DFT-r2SCAN gives Y2NiCu (Amm2) a N(E) within ~0.2 eV of EF of 0.647 states/eV per atom, a mean Fermi speed of 4.196 10⁵ m/s, a ħω_p (directional average) of 3.950 eV and an orientation-averaged ρλ product of 15.45 10⁻¹⁶ Ω m².
r2SCAN+U, with independent particles predicts that LuCrO4 (I41/amd) (gap: own, wavelength: 193, period: 100, width: 30, height: 150) has a thin-film refractive index (n) at λ = 193 nm of 2.08 and a thin-film extinction coefficient (k) at λ = 193 nm of 1.24.